{"compound": "tetragonal Sc4Mg3Pd", "space_group": "P4/mmm, tetragonal", "method": "r²SCAN", "log moment slope with log volume": 2.04, "hydrostatic bulk modulus [GPa]": 57.8}
{"compound": "cubic Mn2Pt6B", "space_group": "Fm-3m, cubic", "method": "r²SCAN", "log moment slope with log volume": 0.10, "hydrostatic bulk modulus [GPa]": 218}
{"compound": "monoclinic AuSb2O6", "space_group": "P21/c, monoclinic", "method": "r²SCAN", "log moment slope with log volume": -1.18, "hydrostatic bulk modulus [GPa]": 155}
{"compound": "tetragonal NbV3Ru4", "space_group": "P4/mmm, tetragonal", "method": "r²SCAN", "log moment slope with log volume": 10.7, "hydrostatic bulk modulus [GPa]": 250}
{"compound": "Ba3MnSb2O9", "space_group": "P-3m1", "method": "r2SCAN+U", "log moment slope with log volume": 0.07, "hydrostatic bulk modulus [GPa]": 137}
{"compound": "monoclinic Co2Mn3Cr3O16", "space_group": "Cm, monoclinic", "method": "r2SCAN+U", "log moment slope with log volume": 0.62}
{"compound": "rhombohedral CrHf3Se6", "space_group": "R-3, rhombohedral", "method": "r²SCAN", "log moment slope with log volume": 0.40, "hydrostatic bulk modulus [GPa]": 45.9}
{"compound": "orthorhombic Ba5SrIn6", "space_group": "Immm, orthorhombic", "method": "r²SCAN", "log moment slope with log volume": 4.56, "hydrostatic bulk modulus [GPa]": 23.3}
{"compound": "orthorhombic Sr2Ti2O5", "space_group": "Pbam, orthorhombic", "method": "r2SCAN+U", "log moment slope with log volume": 0.17, "hydrostatic bulk modulus [GPa]": 116}
{"compound": "monoclinic Ca2MnAl2Si3O12(OH)", "space_group": "P21/m, monoclinic", "method": "r2SCAN+U", "log moment slope with log volume": 0.07, "hydrostatic bulk modulus [GPa]": 128}
{"compound": "orthorhombic HoCrB4", "space_group": "Pbam, orthorhombic", "method": "r²SCAN", "remark": "4f moments left out", "log moment slope with log volume": 2.15, "hydrostatic bulk modulus [GPa]": 207}
{"compound": "Ta8Fe", "space_group": "I4/mmm", "method": "r²SCAN", "log moment slope with log volume": 3.80, "hydrostatic bulk modulus [GPa]": 191}